We ran DFT (r2SCAN) on Rb2SrCaAs2 (P-4m2) and found that its unit-cell volume is 224.6 Å³, its number of formula units Z is 1 and its volume per atom is 37.43 Å³.

We ran DFT-PBE on SmCr2GeC (Cmcm) and found that its conventional cell volume is 298.6 Å³ and its number of atoms in the cell is 20.

When Sb2AsP9 (P1) is calculated with rVV10, the unit-cell volume (12 atoms) is 269.2 Å³.

We ran PET-OMAD-S+D3(BJ) (machine-learned potential) on wurtzite GaN (P6_3mc) and found that its cell volume V is 44.74 Å³ and its number of atoms in the cell is 4.

We ran DFT-PBEsol on Bi2S3 (Pnma) and found that its conventional cell volume (Z = 4) is 465.0 Å³ and its volume per atom is 23.25 Å³.

When vacancy-ordered double perovskite Cs2TiI6 is calculated with HSEsol, the unit cell volume is 1482 Å³, the number of formula units Z is 4 and the volume per atom is 41.16 Å³.

When YCo2Ge2 (I4/mmm) is calculated with DFT (LDA), the unit cell volume is 148.8 Å³ and the number of formula units Z is 2.

We ran hybrid DFT (HSE06) on W4Ti2C3Si3 (P3m1) and found that its unit cell volume (Z = 1) is 149.8 Å³.

When rutile HfO2 is calculated with r2SCAN+rVV10, the cell volume (6 atoms) is 74.88 Å³.

When Sr2LuRuO6 (P21/c) is calculated with DFT (r2SCAN), the cell volume V is 266.8 Å³ and the number of atoms in the cell is 20.

We ran DFT (LDA) on wurtzite InAs (P6_3mc) and found that its unit cell volume (Z = 2) is 109.2 Å³.

When La6As2SbBiP2 (C2/m) is calculated with MACE-MPA-0 (machine-learned potential), the cell volume is 747.8 Å³, the number of formula units Z is 2 and the volume per atom is 31.16 Å³.

When Fe4Ir4Mn4Al3Ga (P-43m) is calculated with DFT (LDA) (remark: doubtful), the unit cell volume is 191.1 Å³ and the number of atoms in the cell is 16.

When Li10Si2As (R-3m) is calculated with DFT-PBE, the cell volume (hexagonal axes) is 570.2 Å³ and the number of formula units Z is 3.

When Ta3Cu2Si2 (I4/mmm) is calculated with DFT-PBE, the cell volume is 207.9 Å³ and the number of formula units Z is 2.

When NiCr3(SO4)6 (R3) is calculated with r2SCAN+U, the unit cell volume (hexagonal axes, 102 atoms) is 1265 Å³.